Calculations on NpCoNi2O8 (Cmmm) with hybrid DFT (HSE06) yield a theoretical least direct gap of 1.21 eV.

Calculations on Sr4AsSe2Cl (I4/mmm) with hybrid DFT (HSE06) yield a theoretical least direct gap of 1.91 eV and a theoretical band gap with spin-orbit coupling of 1.85 eV.

Calculations on Pm-3m RuAl(110) on Pnma LaScO3(001) with r²SCAN+rVV10 (remark: this method failed a lab check: work of separation) yield a work of separation of 1.59 J/m².

Experimentally, NiSi2 (Fm-3m) has a density of 4.83 g/cm³ (cubic, 298 K). With DFT (PBEsol), we obtain for nickel disilicide (Fm-3m) a density of 4.88 g/cm³, an energy above competing phases of -44 meV/atom and a states at Fermi level of 0.29 per eV per atom.